EuH2B2O3 (space group P31m, #157)
functional: r2SCAN
enthalpy of formation: -2.02 eV per atom

Cs4MoRe2O12 (space group I-42d)
functional: r2SCAN
enthalpy of formation: -2.11 eV per atom

Ca3AgHg2Pb3 (space group P-6m2, #187)
functional: r2SCAN
enthalpy of formation: -0.49 eV per atom

HfTaNb2C4 (space group P4/mmm, #123)
functional: r2SCAN
enthalpy of formation: -0.82 eV per atom

Rb3Sc2CrO6 (space group R-3m, #166)
functional: r2SCAN
enthalpy of formation: -2.62 eV per atom

FePO4 (space group Cc)
functional: r²SCAN+U
enthalpy of formation: -2.17 eV per atom
experiment: FePO4 (phase not stated): formation enthalpy = -299.6 kcal/mol (298 K)

KLa2PaO6 (space group P-3m1)
functional: r2SCAN
enthalpy of formation: -3.52 eV per atom

AuTaBr8 (space group P-1, #2)
functional: r²SCAN+D4
enthalpy of formation: -0.70 eV per atom